Crystal & Symmetry & Theory & Result \\
\hline
TaFeSi & Cmcm, No. 63 & DFT-r2SCAN & plasma frequency 2.73 eV; rms Fermi velocity 2.89 ×10⁵ m/s; resistivity times mean free path 20.6 ×10⁻¹⁶ Ω m²; lowest plasma frequency 2.38 eV; highest plasma frequency 3.05 eV; resistivity times mean free path along best axis 16.1 ×10⁻¹⁶ Ω m² \\
Sc2SnTe & I41/amd & r2SCAN+rVV10 & plasma frequency 2.30 eV; rms Fermi velocity 5.46 ×10⁵ m/s; resistivity times mean free path 52.1 ×10⁻¹⁶ Ω m²; lowest plasma frequency 2.25 eV; highest plasma frequency 2.40 eV; resistivity times mean free path along best axis 47.1 ×10⁻¹⁶ Ω m² \\
Pd$_{2}$ZnAl & P4/mmm, No. 123 & DFT-r2SCAN & plasma frequency 7.45 eV; rms Fermi velocity 9.43 ×10⁵ m/s; resistivity times mean free path 8.55 ×10⁻¹⁶ Ω m²; lowest plasma frequency 7.28 eV; highest plasma frequency 7.77 eV; resistivity times mean free path along best axis 8.44 ×10⁻¹⁶ Ω m² \\
Co$_{8}$Ir & I4/mmm, No. 139 & DFT-r2SCAN & plasma frequency 6.30 eV; rms Fermi velocity 4.89 ×10⁵ m/s; resistivity times mean free path 7.23 ×10⁻¹⁶ Ω m²; lowest plasma frequency 6.20 eV; highest plasma frequency 6.35 eV; resistivity times mean free path along best axis 6.58 ×10⁻¹⁶ Ω m² \\
Sc$_{4}$InBiO & Cmcm, No. 63 & DFT-r2SCAN & plasma frequency 2.10 eV; rms Fermi velocity 2.70 ×10⁵ m/s; resistivity times mean free path 31.6 ×10⁻¹⁶ Ω m²; lowest plasma frequency 1.88 eV; highest plasma frequency 2.27 eV; resistivity times mean free path along best axis 27.7 ×10⁻¹⁶ Ω m² \\
Rh$_{2}$AsO$_{6}$ & Pnnm, No. 58 & DFT-r2SCAN & plasma frequency 1.27 eV; rms Fermi velocity 1.21 ×10⁵ m/s; resistivity times mean free path 40.4 ×10⁻¹⁶ Ω m²; lowest plasma frequency 0.93 eV; highest plasma frequency 1.50 eV; resistivity times mean free path along best axis 33.2 ×10⁻¹⁶ Ω m² \\
MgHf$_{2}$Ga$_{9}$ & P4/mmm, No. 123 & DFT-r2SCAN & plasma frequency 6.07 eV; rms Fermi velocity 8.21 ×10⁵ m/s; resistivity times mean free path 12.0 ×10⁻¹⁶ Ω m²; lowest plasma frequency 5.68 eV; highest plasma frequency 6.25 eV; resistivity times mean free path along best axis 11.4 ×10⁻¹⁶ Ω m² \\
Sb$_{16}$Se$_{3}$ & R$\bar{3}$m, No. 166 & r2SCAN+rVV10 & plasma frequency 1.62 eV; rms Fermi velocity 5.39 ×10⁵ m/s; resistivity times mean free path 110 ×10⁻¹⁶ Ω m²; lowest plasma frequency 1.30 eV; highest plasma frequency 1.76 eV; resistivity times mean free path along best axis 93.1 ×10⁻¹⁶ Ω m² \\
La$_{5}$Ag$_{2}$N$_{2}$ & Ima2, No. 46 & r2SCAN+rVV10 & plasma frequency 1.80 eV; rms Fermi velocity 2.18 ×10⁵ m/s; resistivity times mean free path 36.1 ×10⁻¹⁶ Ω m²; lowest plasma frequency 1.40 eV; highest plasma frequency 2.15 eV; resistivity times mean free path along best axis 27.8 ×10⁻¹⁶ Ω m² \\
IrPd$_{2}$Zn$_{5}$ & I4/mmm, No. 139 & DFT-r2SCAN & plasma frequency 5.45 eV; rms Fermi velocity 7.97 ×10⁵ m/s; resistivity times mean free path 13.7 ×10⁻¹⁶ Ω m²; lowest plasma frequency 5.16 eV; highest plasma frequency 5.60 eV; resistivity times mean free path along best axis 13.3 ×10⁻¹⁶ Ω m² \\
NdGa$_{2}$ & P6/mmm, No. 191 & DFT-r2SCAN & plasma frequency 4.51 eV; rms Fermi velocity 6.57 ×10⁵ m/s; resistivity times mean free path 16.5 ×10⁻¹⁶ Ω m²; lowest plasma frequency 4.03 eV; highest plasma frequency 4.74 eV; resistivity times mean free path along best axis 15.4 ×10⁻¹⁶ Ω m² \\
Co$_{3}$Pt & Pmmn, No. 59 & DFT-r2SCAN & plasma frequency 5.42 eV; rms Fermi velocity 5.23 ×10⁵ m/s; resistivity times mean free path 11.2 ×10⁻¹⁶ Ω m²; lowest plasma frequency 5.32 eV; highest plasma frequency 5.59 eV; resistivity times mean free path along best axis 9.29 ×10⁻¹⁶ Ω m² \\
LaMgGa & Pnma, No. 62 & DFT-r2SCAN & plasma frequency 2.54 eV; rms Fermi velocity 5.37 ×10⁵ m/s; resistivity times mean free path 43.5 ×10⁻¹⁶ Ω m²; lowest plasma frequency 2.42 eV; highest plasma frequency 2.73 eV; resistivity times mean free path along best axis 38.2 ×10⁻¹⁶ Ω m² \\
Np$_{2}$Au$_{3}$Al$_{4}$Si$_{2}$ & Cmmm, No. 65 & DFT-r2SCAN & plasma frequency 3.98 eV; rms Fermi velocity 5.75 ×10⁵ m/s; resistivity times mean free path 19.1 ×10⁻¹⁶ Ω m²; lowest plasma frequency 2.82 eV; highest plasma frequency 4.75 eV; resistivity times mean free path along best axis 14.0 ×10⁻¹⁶ Ω m² \\
Ti$_{4}$Bi$_{3}$ & I$\bar{4}$3d, No. 220 & DFT-r2SCAN & plasma frequency 1.77 eV; rms Fermi velocity 2.29 ×10⁵ m/s; resistivity times mean free path 39.2 ×10⁻¹⁶ Ω m² \\
Ru3CuGa4 & Pmmm & DFT-r2SCAN & plasma frequency 4.31 eV; rms Fermi velocity 6.58 ×10⁵ m/s; resistivity times mean free path 18.6 ×10⁻¹⁶ Ω m²; lowest plasma frequency 3.50 eV; highest plasma frequency 4.90 eV; resistivity times mean free path along best axis 14.8 ×10⁻¹⁶ Ω m² \\
Ti$_{4}$Co$_{7}$Ge$_{6}$ & Im$\bar{3}$m, No. 229 & DFT-r2SCAN & plasma frequency 1.22 eV; rms Fermi velocity 1.16 ×10⁵ m/s; resistivity times mean free path 41.5 ×10⁻¹⁶ Ω m²; spin polarisation of current 93 % \\
YCuAuGa$_{2}$ & P4/nmm, No. 129 & DFT-r2SCAN & plasma frequency 5.91 eV; rms Fermi velocity 7.43 ×10⁵ m/s; resistivity times mean free path 11.0 ×10⁻¹⁶ Ω m²; lowest plasma frequency 5.38 eV; highest plasma frequency 6.16 eV; resistivity times mean free path along best axis 10.0 ×10⁻¹⁶ Ω m² \\
HfTiAuIn & P4mm, No. 99 & DFT-r2SCAN & plasma frequency 4.35 eV; rms Fermi velocity 4.48 ×10⁵ m/s; resistivity times mean free path 12.3 ×10⁻¹⁶ Ω m²; lowest plasma frequency 3.32 eV; highest plasma frequency 4.79 eV; resistivity times mean free path along best axis 10.2 ×10⁻¹⁶ Ω m² \\
Ni$_{5}$CuSi$_{3}$ & P6$_{3}$/mcm, No. 193 & DFT-r2SCAN & plasma frequency 4.87 eV; rms Fermi velocity 4.89 ×10⁵ m/s; resistivity times mean free path 11.0 ×10⁻¹⁶ Ω m²; lowest plasma frequency 4.62 eV; highest plasma frequency 4.99 eV; resistivity times mean free path along best axis 10.1 ×10⁻¹⁶ Ω m² \\
CuTe3 & R-3m & r2SCAN+rVV10 & plasma frequency 6.90 eV; rms Fermi velocity 9.53 ×10⁵ m/s; resistivity times mean free path 10.4 ×10⁻¹⁶ Ω m²; lowest plasma frequency 6.14 eV; highest plasma frequency 8.21 eV; resistivity times mean free path along best axis 7.63 ×10⁻¹⁶ Ω m² \\
Y$_{3}$HfBi$_{5}$ & P6$_{3}$/mcm, No. 193 & r2SCAN+rVV10 & plasma frequency 3.08 eV; rms Fermi velocity 4.99 ×10⁵ m/s; resistivity times mean free path 32.7 ×10⁻¹⁶ Ω m²; lowest plasma frequency 1.76 eV; highest plasma frequency 4.73 eV; resistivity times mean free path along best axis 17.5 ×10⁻¹⁶ Ω m² \\
Sr$_{2}$ZnSnN & P2$_{1}$/m, No. 11 & r2SCAN+rVV10 & plasma frequency 2.54 eV; rms Fermi velocity 3.78 ×10⁵ m/s; resistivity times mean free path 41.8 ×10⁻¹⁶ Ω m²; lowest plasma frequency 0.77 eV; highest plasma frequency 4.21 eV; resistivity times mean free path along best axis 19.0 ×10⁻¹⁶ Ω m² \\
MgSc5S6 & C2/m & DFT-r2SCAN & plasma frequency 3.70 eV; rms Fermi velocity 4.97 ×10⁵ m/s; resistivity times mean free path 19.2 ×10⁻¹⁶ Ω m²; lowest plasma frequency 2.92 eV; highest plasma frequency 4.40 eV; resistivity times mean free path along best axis 14.2 ×10⁻¹⁶ Ω m² \\
La6Ir3Ge & P21/m & DFT-r2SCAN & plasma frequency 1.66 eV; rms Fermi velocity 2.21 ×10⁵ m/s; resistivity times mean free path 42.6 ×10⁻¹⁶ Ω m²; lowest plasma frequency 1.37 eV; highest plasma frequency 1.80 eV; resistivity times mean free path along best axis 36.7 ×10⁻¹⁶ Ω m² \\
Y$_{5}$PSe$_{4}$ & I4/mmm, No. 139 & DFT-r2SCAN & plasma frequency 4.52 eV; rms Fermi velocity 6.79 ×10⁵ m/s; resistivity times mean free path 17.1 ×10⁻¹⁶ Ω m²; lowest plasma frequency 3.13 eV; highest plasma frequency 5.08 eV; resistivity times mean free path along best axis 13.9 ×10⁻¹⁶ Ω m² \\
LaRu$_{2}$As$_{2}$ & P4/nmm, No. 129 & DFT-r2SCAN & plasma frequency 3.78 eV; rms Fermi velocity 3.98 ×10⁵ m/s; resistivity times mean free path 14.9 ×10⁻¹⁶ Ω m²; lowest plasma frequency 2.54 eV; highest plasma frequency 4.27 eV; resistivity times mean free path along best axis 12.3 ×10⁻¹⁶ Ω m² \\
TaIrAl & I4mm & DFT-r2SCAN & plasma frequency 4.66 eV; rms Fermi velocity 4.75 ×10⁵ m/s; resistivity times mean free path 11.5 ×10⁻¹⁶ Ω m²; lowest plasma frequency 4.26 eV; highest plasma frequency 5.38 eV; resistivity times mean free path along best axis 10.2 ×10⁻¹⁶ Ω m² \\
La$_{2}$Zn$_{3}$Sn$_{3}$ & Pmmm, No. 47 & DFT-r2SCAN & plasma frequency 4.84 eV; rms Fermi velocity 6.95 ×10⁵ m/s; resistivity times mean free path 15.5 ×10⁻¹⁶ Ω m²; lowest plasma frequency 4.39 eV; highest plasma frequency 5.32 eV; resistivity times mean free path along best axis 13.4 ×10⁻¹⁶ Ω m² \\
NaAm3I8 & R-3m & r2SCAN+rVV10 & plasma frequency 0.63 eV; rms Fermi velocity 0.91 ×10⁵ m/s; resistivity times mean free path 118 ×10⁻¹⁶ Ω m²; lowest plasma frequency 0.21 eV; highest plasma frequency 0.76 eV; resistivity times mean free path along best axis 82.8 ×10⁻¹⁶ Ω m² \\
Ca2Rh5InSi2 & P4/mbm & DFT-r2SCAN & plasma frequency 3.05 eV; rms Fermi velocity 3.81 ×10⁵ m/s; resistivity times mean free path 23.2 ×10⁻¹⁶ Ω m²; lowest plasma frequency 2.23 eV; highest plasma frequency 4.23 eV; resistivity times mean free path along best axis 11.5 ×10⁻¹⁶ Ω m² \\
Sc$_{6}$Bi$_{5}$Te & C2/m, No. 12 & r2SCAN+rVV10 & plasma frequency 2.93 eV; rms Fermi velocity 5.77 ×10⁵ m/s; resistivity times mean free path 33.9 ×10⁻¹⁶ Ω m²; lowest plasma frequency 2.88 eV; highest plasma frequency 3.00 eV; resistivity times mean free path along best axis 31.8 ×10⁻¹⁶ Ω m² \\